First-principles data

tetragonal BiF$_{8}$KSr$_{2}$ (I4/mmm) | r2SCAN meta-GGA | potassium electric field gradient (V$_{zz}$) 1.26 ×10²¹ V/m² | electric field gradient asymmetry η at the potassium nucleus 0.00 | absolute value of the nuclear quadrupole coupling constant of potassium 1.83 MHz | position of the highest-frequency peak in the potassium NQR spectrum 0.916 MHz | strontium electric field gradient (V$_{zz}$) 0.80 ×10²¹ V/m² | electric field gradient asymmetry η at the strontium nucleus 0.00
SrRhC2 (Amm2) | r2SCAN meta-GGA | strontium electric field gradient (V$_{zz}$) -4.85 ×10²¹ V/m² | electric field gradient asymmetry η at the strontium nucleus 0.29 | absolute value of the nuclear quadrupole coupling constant of strontium 35.7 MHz | position of the highest-frequency peak in the strontium NQR spectrum 5.92 MHz | rhodium electric field gradient (V$_{zz}$) 8.17 ×10²¹ V/m² | electric field gradient asymmetry η at the rhodium nucleus 0.94
CrB-type HfNi | r2SCAN meta-GGA | hafnium electric field gradient (V$_{zz}$) -4.43 ×10²¹ V/m² | electric field gradient asymmetry η at the hafnium nucleus 0.71 | absolute value of the nuclear quadrupole coupling constant of hafnium 361 MHz | position of the highest-frequency peak in the hafnium NQR spectrum 73.2 MHz | nickel electric field gradient (V$_{zz}$) 5.16 ×10²¹ V/m² | electric field gradient asymmetry η at the nickel nucleus 0.41
Sc5Se4 (I4/m) | r2SCAN meta-GGA | selenium electric field gradient (V$_{zz}$) 1.86 ×10²¹ V/m² | electric field gradient asymmetry η at the selenium nucleus 0.68
orthorhombic Co$_{3}$Ga$_{4}$Rh (Pmmm) | r2SCAN meta-GGA | rhodium electric field gradient (V$_{zz}$) 0.67 ×10²¹ V/m² | electric field gradient asymmetry η at the rhodium nucleus 0.97
CePdF$_{6}$ (P$\bar{3}$1c) | r2SCAN meta-GGA | fluorine electric field gradient (V$_{zz}$) 8.41 ×10²¹ V/m² | electric field gradient asymmetry η at the fluorine nucleus 0.17
orthorhombic AgSn$_{3}$Y$_{2}$ (Fmmm) | r2SCAN meta-GGA | silver electric field gradient (V$_{zz}$) -2.45 ×10²¹ V/m² | electric field gradient asymmetry η at the silver nucleus 0.84
Ti2Ru4Ga3 (P-3m1) | r2SCAN meta-GGA | titanium electric field gradient (V$_{zz}$) 1.82 ×10²¹ V/m² | electric field gradient asymmetry η at the titanium nucleus 0.00 | absolute value of the nuclear quadrupole coupling constant of titanium 10.9 MHz | position of the highest-frequency peak in the titanium NQR spectrum 2.33 MHz
orthorhombic GaH$_{2}$K (Pnma) | r2SCAN meta-GGA | potassium electric field gradient (V$_{zz}$) 1.16 ×10²¹ V/m² | electric field gradient asymmetry η at the potassium nucleus 0.03 | absolute value of the nuclear quadrupole coupling constant of potassium 1.69 MHz | position of the highest-frequency peak in the potassium NQR spectrum 0.845 MHz | gallium electric field gradient (V$_{zz}$) 5.98 ×10²¹ V/m² | electric field gradient asymmetry η at the gallium nucleus 0.54
rhombohedral Ir$_{3}$Pu$_{2}$Zn (R-3m) | r2SCAN meta-GGA | zinc electric field gradient (V$_{zz}$) -6.27 ×10²¹ V/m² | electric field gradient asymmetry η at the zinc nucleus 0.01 | absolute value of the nuclear quadrupole coupling constant of zinc 18.5 MHz | position of the highest-frequency peak in the zinc NQR spectrum 5.54 MHz
C16H10O2S (P-1) | r2SCAN+rVV10 | sulfur electric field gradient (V$_{zz}$) 18.6 ×10²¹ V/m² | electric field gradient asymmetry η at the sulfur nucleus 0.97 | absolute value of the nuclear quadrupole coupling constant of sulfur 31.3 MHz | position of the highest-frequency peak in the sulfur NQR spectrum 18.0 MHz
Tl2HgSnTe4 (I-42m) | r2SCAN+rVV10 | thallium electric field gradient (V$_{zz}$) -4.91 ×10²¹ V/m² | tin electric field gradient (V$_{zz}$) 0.83 ×10²¹ V/m² | electric field gradient asymmetry η at the tin nucleus 0.00 | tellurium electric field gradient (V$_{zz}$) 37.7 ×10²¹ V/m² | electric field gradient asymmetry η at the tellurium nucleus 0.85
tetragonal SbSn$_{4}$Te$_{5}$ (I4/m) | r2SCAN+rVV10 | tin electric field gradient (V$_{zz}$) -2.05 ×10²¹ V/m² | electric field gradient asymmetry η at the tin nucleus 0.72 | antimony electric field gradient (V$_{zz}$) -16.8 ×10²¹ V/m² | electric field gradient asymmetry η at the antimony nucleus 0.00 | absolute value of the nuclear quadrupole coupling constant of antimony 220 MHz | position of the highest-frequency peak in the antimony NQR spectrum 66.1 MHz
triclinic C$_{10}$H$_{14}$B$_{2}$Cl$_{4}$N$_{2}$O$_{4}$Pt (P-1) | r2SCAN+rVV10 | nitrogen electric field gradient (V$_{zz}$) 1.64 ×10²¹ V/m² | electric field gradient asymmetry η at the nitrogen nucleus 0.26 | absolute value of the nuclear quadrupole coupling constant of nitrogen 0.811 MHz | position of the highest-frequency peak in the nitrogen NQR spectrum 0.660 MHz | boron electric field gradient (V$_{zz}$) 2.94 ×10²¹ V/m² | electric field gradient asymmetry η at the boron nucleus 0.29
rhombohedral Cl$_{6}$K$_{2}$LiMo (R-3m) | r2SCAN+U+rVV10 | lithium electric field gradient (V$_{zz}$) 0.026 ×10²¹ V/m² | electric field gradient asymmetry η at the lithium nucleus 0.00 | absolute value of the nuclear quadrupole coupling constant of lithium 0.026 MHz | position of the highest-frequency peak in the lithium NQR spectrum 0.013 MHz
monoclinic AuNi$_{2}$Zn$_{8}$ (C2/m) | r2SCAN meta-GGA | nickel electric field gradient (V$_{zz}$) -1.29 ×10²¹ V/m² | electric field gradient asymmetry η at the nickel nucleus 0.37 | absolute value of the nuclear quadrupole coupling constant of nickel 5.07 MHz | position of the highest-frequency peak in the nickel NQR spectrum 2.59 MHz
Ba4PdGa3 (Pmm2) | r2SCAN meta-GGA | palladium electric field gradient (V$_{zz}$) -5.55 ×10²¹ V/m² | electric field gradient asymmetry η at the palladium nucleus 0.10 | absolute value of the nuclear quadrupole coupling constant of palladium 88.6 MHz | position of the highest-frequency peak in the palladium NQR spectrum 26.5 MHz
monoclinic Ge$_{2}$S$_{4}$Si (P2$_{1}$/c) | r2SCAN+rVV10 | silicon electric field gradient (V$_{zz}$) -1.95 ×10²¹ V/m² | electric field gradient asymmetry η at the silicon nucleus 0.70
SmPdZn (P-62m) | r2SCAN meta-GGA | zinc electric field gradient (V$_{zz}$) 1.38 ×10²¹ V/m² | electric field gradient asymmetry η at the zinc nucleus 0.75 | absolute value of the nuclear quadrupole coupling constant of zinc 4.08 MHz | position of the highest-frequency peak in the zinc NQR spectrum 1.12 MHz
tetragonal Ga$_{2}$IrLaRh (I-4m2) | r2SCAN meta-GGA | lanthanum electric field gradient (V$_{zz}$) -17.0 ×10²¹ V/m² | electric field gradient asymmetry η at the lanthanum nucleus 0.00 | absolute value of the nuclear quadrupole coupling constant of lanthanum 84.8 MHz | position of the highest-frequency peak in the lanthanum NQR spectrum 18.2 MHz | rhodium electric field gradient (V$_{zz}$) 3.83 ×10²¹ V/m² | electric field gradient asymmetry η at the rhodium nucleus 0.00
MgMn2(PO4)2F2 (P1) | r2SCAN+U | magnesium electric field gradient (V$_{zz}$) 1.54 ×10²¹ V/m² | electric field gradient asymmetry η at the magnesium nucleus 0.76 | absolute value of the nuclear quadrupole coupling constant of magnesium 7.40 MHz | position of the highest-frequency peak in the magnesium NQR spectrum 2.04 MHz
orthorhombic Al$_{4}$Sc$_{3}$Zr (Pmma) | r2SCAN meta-GGA | zirconium electric field gradient (V$_{zz}$) 2.28 ×10²¹ V/m² | electric field gradient asymmetry η at the zirconium nucleus 0.34 | absolute value of the nuclear quadrupole coupling constant of zirconium 9.70 MHz | position of the highest-frequency peak in the zirconium NQR spectrum 2.85 MHz
Cs2CuNbTe4 (Fddd) | r2SCAN+rVV10 | tellurium electric field gradient (V$_{zz}$) 12.4 ×10²¹ V/m² | electric field gradient asymmetry η at the tellurium nucleus 0.42
orthorhombic Mn$_{4}$TaV$_{3}$ (Pmmm) | r2SCAN meta-GGA | tantalum electric field gradient (V$_{zz}$) -3.91 ×10²¹ V/m² | electric field gradient asymmetry η at the tantalum nucleus 0.46 | absolute value of the nuclear quadrupole coupling constant of tantalum 300 MHz | position of the highest-frequency peak in the tantalum NQR spectrum 62.8 MHz
Ba5Cd2As4O2 (C2/m) | r2SCAN+rVV10 | cadmium electric field gradient (V$_{zz}$) 2.21 ×10²¹ V/m² | electric field gradient asymmetry η at the cadmium nucleus 0.95 | oxygen electric field gradient (V$_{zz}$) 1.17 ×10²¹ V/m² | electric field gradient asymmetry η at the oxygen nucleus 0.40 | absolute value of the nuclear quadrupole coupling constant of oxygen 0.726 MHz | position of the highest-frequency peak in the oxygen NQR spectrum 0.212 MHz
tetragonal AtBr$_{8}$Tl$_{5}$ (I-4) | r2SCAN+rVV10 | astatine electric field gradient (V$_{zz}$) -366 ×10²¹ V/m² | electric field gradient asymmetry η at the astatine nucleus 0.00
orthorhombic BeFr$_{2}$Te$_{2}$ (Ibam) | r2SCAN+rVV10 | francium electric field gradient (V$_{zz}$) -10.9 ×10²¹ V/m² | electric field gradient asymmetry η at the francium nucleus 0.61 | beryllium electric field gradient (V$_{zz}$) -0.056 ×10²¹ V/m² | electric field gradient asymmetry η at the beryllium nucleus 0.85 | absolute value of the nuclear quadrupole coupling constant of beryllium 0.071 MHz | position of the highest-frequency peak in the beryllium NQR spectrum 0.040 MHz
tetragonal AsCdLiS$_{4}$ (I-4) | r2SCAN+rVV10 | arsenic electric field gradient (V$_{zz}$) 0.62 ×10²¹ V/m² | electric field gradient asymmetry η at the arsenic nucleus 0.00 | absolute value of the nuclear quadrupole coupling constant of arsenic 4.64 MHz | position of the highest-frequency peak in the arsenic NQR spectrum 2.32 MHz | sulfur electric field gradient (V$_{zz}$) 20.8 ×10²¹ V/m² | electric field gradient asymmetry η at the sulfur nucleus 0.41
Ag2AuZn4 (Cmmm) | r2SCAN meta-GGA | silver electric field gradient (V$_{zz}$) -2.05 ×10²¹ V/m² | electric field gradient asymmetry η at the silver nucleus 0.79
orthorhombic MnNi$_{6}$Rh$_{5}$ (Immm) | r2SCAN meta-GGA | manganese electric field gradient (V$_{zz}$) 1.53 ×10²¹ V/m² | electric field gradient asymmetry η at the manganese nucleus 0.13 | absolute value of the nuclear quadrupole coupling constant of manganese 12.2 MHz | position of the highest-frequency peak in the manganese NQR spectrum 3.66 MHz
monoclinic GaPd$_{4}$Pt$_{3}$ (C2/m) | r2SCAN meta-GGA | gallium electric field gradient (V$_{zz}$) 1.71 ×10²¹ V/m² | electric field gradient asymmetry η at the gallium nucleus 0.45 | absolute value of the nuclear quadrupole coupling constant of gallium 7.07 MHz | position of the highest-frequency peak in the gallium NQR spectrum 3.65 MHz
orthorhombic Rh$_{8}$Sb$_{2}$Sn (Immm) | r2SCAN meta-GGA | tin electric field gradient (V$_{zz}$) -3.36 ×10²¹ V/m² | electric field gradient asymmetry η at the tin nucleus 0.32 | antimony electric field gradient (V$_{zz}$) -7.26 ×10²¹ V/m² | electric field gradient asymmetry η at the antimony nucleus 0.45 | absolute value of the nuclear quadrupole coupling constant of antimony 95.3 MHz | position of the highest-frequency peak in the antimony NQR spectrum 27.6 MHz